First-principles data

When Y2V2O7 (P-1) is calculated with r²SCAN+U, the heat capacity at constant volume (50 K) is 31 J/(mol K), the heat capacity at constant volume (100 K) is 88 J/(mol K), the heat capacity at constant volume (200 K) is 167 J/(mol K), the heat capacity at constant volume (298 K) is 209 J/(mol K), the heat capacity at constant volume (600 K) is 253 J/(mol K) and the heat capacity at constant volume (1000 K) is 266 J/(mol K).

When the Ba-Rh-Ir-Sn compound Ba2Rh3IrSn4 (#115) is calculated with DFT (r2SCAN), the energy above the convex hull is 23 meV per atom, the E_coh per atom is 4.65 eV/atom, the density of states at the Fermi energy is 0.60 per eV per atom, the γ_bare is 14.1 mJ/(mol K²), the ρ is 8.91 g/cc and the SOC-corrected formation energy is -0.593 eV/atom.

We ran DFT (r2SCAN) on Zr4O5N2 (I4cm) and found that its S_vib(50 K) is 7 J/(mol K), its S_vib(100 K) is 36 J/(mol K), its S_vib(200 K) is 116 J/(mol K), its S_vib(298 K) is 188 J/(mol K), its S_vib(600 K) is 351 J/(mol K) and its S_vib(1000 K) is 484 J/(mol K).

We ran r²SCAN+rVV10 on SSbY3 (#62) and found that its energy above the convex hull is 30 meV per atom, its E_coh per atom is 5.28 eV/atom, its density of states at the Fermi energy is 0.41 per eV per atom, its γ_bare is 4.80 mJ/(mol K²), its ρ is 5.52 g/cc and its SOC-corrected formation energy is -1.499 eV/atom.

When O12PaS3 (#176) is calculated with DFT (r2SCAN), the energy above the convex hull is 0.0 meV per atom, the E_coh per atom is 4.86 eV/atom, the density of states at the Fermi energy is 0.48 per eV per atom, the γ_bare is 18.1 mJ/(mol K²), the ρ is 4.02 g/cc and the SOC-corrected formation energy is -1.780 eV/atom.

We ran DFT (r2SCAN) on the lanthanum platinum aluminum germanide LaPtAlGe (#63) and found that its energy above the convex hull is 0.0 meV per atom, its E_coh per atom is 5.40 eV/atom, its density of states at the Fermi energy is 0.58 per eV per atom, its γ_bare is 5.44 mJ/(mol K²), its ρ is 8.53 g/cc and its SOC-corrected formation energy is -1.125 eV/atom.

We ran DFT (r2SCAN) on CPV3 (#63) and found that its energy above the convex hull is 11 meV per atom, its E_coh per atom is 5.80 eV/atom, its density of states at the Fermi energy is 0.69 per eV per atom, its γ_bare is 8.10 mJ/(mol K²) and its ρ is 5.81 g/cc.

We ran PBEsol+DMFT on the W-Mo-Pt compound W2MoPt (#47) and found that its γ is 7.432 mJ/(mol K²).

We ran DFT (r2SCAN) on the manganese boride MnB (#141) and found that its energy above the convex hull is 12 meV per atom, its E_coh per atom is 5.17 eV/atom, its density of states at the Fermi energy is 0.29 per eV per atom, its γ_bare is 1.36 mJ/(mol K²) and its ρ is 6.50 g/cc. When MnB (Pnma) is measured, the Sommerfeld coefficient is 5.48 mJ/(mol K²) and the density is 6.2 g/cm³ (288 K).

When Cu3ZnO4 (P-4m2) is calculated with PET-OMat, harmonic, at constant volume, on a structure that the potential relaxed and DFT didn't, the constant-volume heat capacity C_V at 298 K (MLIP, harmonic approximation) is 164.8 J/(mol K).

When PtSn:Ni (2 Ni_Pt per 10 Pt sites) is calculated with DFT (r2SCAN), the volume change relative to the constituent elements is -6.04 %, the enthalpy of formation is -0.594 eV/atom and the energy above competing phases is -0.0034 eV/atom.

We ran DFT (r2SCAN) on ullmannite (NiSSb) and found that its energy above the convex hull is 0.0 meV per atom, its E_coh per atom is 3.73 eV/atom, its density of states at the Fermi energy is 0.40 per eV per atom, its γ_bare is 2.85 mJ/(mol K²), its ρ is 6.76 g/cc and its SOC-corrected formation energy is -0.348 eV/atom. In experiments on it, the density is 6.7 g/cm³ (ullmannite).

We ran PBEsol+DMFT on ordered LaCo2As0.5P1.5 (#38) and found that its γ is 27.615 mJ/(mol K²).

When the Ta-Nb-Mo compound Ta5Nb6Mo (#65) is calculated with DFT (r2SCAN), the energy above the convex hull is 29 meV per atom, the E_coh per atom is 7.02 eV/atom, the density of states at the Fermi energy is 1.24 per eV per atom, the γ_bare is 35.2 mJ/(mol K²), the ρ is 12.1 g/cc and the SOC-corrected formation energy is -0.017 eV/atom.

When the Co-Al compound CoAl3 (#62) is calculated with DFT (r2SCAN), the S_vib(50 K) is 3.6 J/(mol K), the S_vib(100 K) is 19.2 J/(mol K), the S_vib(200 K) is 59.2 J/(mol K), the S_vib(298 K) is 91.2 J/(mol K), the S_vib(600 K) is 156.0 J/(mol K) and the S_vib(1000 K) is 206.0 J/(mol K).

When the Ba-Mg-Au compound BaMg4Au2 (#136) is calculated with DFT (r2SCAN), the energy above the convex hull is 0.0 meV per atom, the E_coh per atom is 2.77 eV/atom, the density of states at the Fermi energy is 0.43 per eV per atom, the γ_bare is 7.14 mJ/(mol K²), the ρ is 6.23 g/cc and the SOC-corrected formation energy is -0.531 eV/atom.

When the barium phosphide BaP (#12) is calculated with PET-OMAD-S (machine-learned potential), the lowest ω_opt(Γ) (< 0 if imaginary) is 75.51 cm⁻¹, the coefficient of linear expansion at room temperature averaged over the three principal axes is 18.21 ×10⁻⁶ K⁻¹, the mean Gruneisen parameter ⟨γ⟩ (300 K) is 1.477, the heat capacity at constant pressure (300 K) is 48.40 J/(mol K) and the entropy at 298.15 K is 77.82 J/(mol K).

We ran DFT (r2SCAN) on Ca2Ti2SnO8 (C2/m) and found that its heat capacity at constant volume (50 K) is 27 J/(mol K), its heat capacity at constant volume (100 K) is 90 J/(mol K), its heat capacity at constant volume (200 K) is 191 J/(mol K), its heat capacity at constant volume (298 K) is 246 J/(mol K), its heat capacity at constant volume (600 K) is 300 J/(mol K) and its heat capacity at constant volume (1000 K) is 316 J/(mol K).

When the samarium palladium germanide SmPd2Ge2 (#139) is calculated with DFT (r2SCAN), the heat capacity at constant volume (50 K) is 51.0 J/(mol K), the heat capacity at constant volume (100 K) is 91.5 J/(mol K), the heat capacity at constant volume (200 K) is 114.0 J/(mol K), the heat capacity at constant volume (298 K) is 120.0 J/(mol K), the heat capacity at constant volume (600 K) is 123.5 J/(mol K) and the heat capacity at constant volume (1000 K) is 124.5 J/(mol K).

We ran PBEsol+DMFT on Nb3Co2Mg3 (P-62m) and found that its γ is 20.392 mJ/(mol K²).

When the scandium zirconium carbide ScZrC (#14) is calculated with DFT (r2SCAN), the energy above the convex hull is 50 meV per atom, the E_coh per atom is 6.42 eV/atom, the density of states at the Fermi energy is 0.68 per eV per atom, the γ_bare is 4.80 mJ/(mol K²) and the ρ is 4.70 g/cc.

When the Hf-Mo-Zn compound Hf2MoZn (#123) is calculated with DFT (r2SCAN), the energy above the convex hull is 55 meV per atom, the E_coh per atom is 5.10 eV/atom, the density of states at the Fermi energy is 0.86 per eV per atom, the γ_bare is 8.08 mJ/(mol K²), the ρ is 12 g/cc and the SOC-corrected formation energy is -0.150 eV/atom.

We ran r²SCAN, harmonic on the hafnium boride HfB12 (#225) (element: Hf) and found that its upper bound over lower bound of the lowest forbidden phonon frequency range (DFT-r2SCAN, 1 if there is none) is 1.75, its r2SCAN zero-point vibrational energy is 118.4 meV per atom, its r2SCAN vibrational entropy at 298 K is 130 J/(mol K), its average vibrational frequency of Hf (r2SCAN) is 83 cm⁻¹, its mean force constant of Hf (r2SCAN) is 79 N/m and its one-dimensional root-mean-square displacement of hafnium at 0 K from r2SCAN is 0.0344 Å.

When Ta2AgZn (Cmm2) is calculated with DFT (r2SCAN), the energy above the convex hull is 126 meV per atom, the E_coh per atom is 5.01 eV/atom, the density of states at the Fermi energy is 0.58 per eV per atom, the γ_bare is 5.48 mJ/(mol K²), the ρ is 13.22 g/cc and the SOC-corrected formation energy is 0.050 eV/atom.

When the titanium aluminum antimonide Ti2AlSb3 (#115) is calculated with DFT (r2SCAN), the energy above the convex hull is 57 meV per atom, the E_coh per atom is 3.84 eV/atom, the density of states at the Fermi energy is 0.43 per eV per atom, the γ_bare is 6.18 mJ/(mol K²), the ρ is 6.64 g/cc and the SOC-corrected formation energy is -0.410 eV/atom.

We ran DFT (r2SCAN) on CaLaPt2Zn2 (P-3m1) and found that its energy above the convex hull is 34 meV per atom, its E_coh per atom is 4.27 eV/atom, its density of states at the Fermi energy is 0.62 per eV per atom, its γ_bare is 8.70 mJ/(mol K²), its ρ is 9.02 g/cc and its SOC-corrected formation energy is -0.862 eV/atom.

We ran PBEsol+DMFT on the Co-Ir-In compound CoIr2In3 (#164) and found that its γ is 33.456 mJ/(mol K²).

We ran r²SCAN+rVV10 on PtSSe (#12) and found that its S_vib(50 K) is 8.4 J/(mol K), its S_vib(100 K) is 26.7 J/(mol K), its S_vib(200 K) is 61.8 J/(mol K), its S_vib(298 K) is 87.6 J/(mol K), its S_vib(600 K) is 137.4 J/(mol K) and its S_vib(1000 K) is 174.9 J/(mol K).

When Gd8Rh5C12 (C2/m) is calculated with DFT (r2SCAN), the energy above the convex hull is 0.0 meV per atom, the E_coh per atom is 6.48 eV/atom, the density of states at the Fermi energy is 0.23 per eV per atom, the γ_bare is 13.8 mJ/(mol K²) and the ρ is 8.44 g/cc.

When Pd7Pt2Ga2 (Imm2) is calculated with DFT (r2SCAN), the energy above the convex hull is 32 meV per atom, the E_coh per atom is 4.50 eV/atom, the density of states at the Fermi energy is 0.60 per eV per atom, the γ_bare is 15.6 mJ/(mol K²), the ρ is 12.7 g/cc and the SOC-corrected formation energy is -0.342 eV/atom.

We ran DFT (r2SCAN) on Sr4AgZn (P4/mmm) and found that its energy above the convex hull is 25 meV per atom, its E_coh per atom is 2.06 eV/atom, its density of states at the Fermi energy is 0.93 per eV per atom, its γ_bare is 13.14 mJ/(mol K²) and its ρ is 3.85 g/cc.

When the La-Rh-Al compound La5Rh3Al2 (#199) is calculated with DFT (r2SCAN), the energy above the convex hull is 0.0 meV per atom, the E_coh per atom is 5.03 eV/atom, the density of states at the Fermi energy is 0.98 per eV per atom, the γ_bare is 23.1 mJ/(mol K²) and the ρ is 6.96 g/cc.